Calculated properties

NaRbTe in P4/nmm, no. 129 | perturbation theory (r2SCAN) | high-frequency dielectric constant ε$_∞$ used in the AMSET calculation: 3.9
AgAuSiSe3 in Cc, temperature: 600, bands: hse06, carriers: electrons, doping: 19 | perturbation theory (r2SCAN) | high-frequency dielectric constant ε$_∞$ used in the AMSET calculation: 7.3